cubic N2O4 (space group Im-3) was studied in r²SCAN+rVV10, where its unit cell volume (36 atoms) equals 437.4 Å³.

Within LAK, Y$_{2}$Ba$_{3}$O$_{5}$F$_{2}$ (space group I4/mmm, #139) is found to have a unit cell volume (Z = 2) of 444.3 Å³.

Within mBEEF, Nb$_{2}$LiNaS$_{4}$ (space group P$\bar{3}$m1, #164) is found to have a unit cell volume of 133.0 Å³ and a number of atoms in the cell of 8.

Sc2Rh3Sn2 (space group Cm) was studied in PBEsol, where its unit cell volume (Z = 2) equals 249.9 Å³.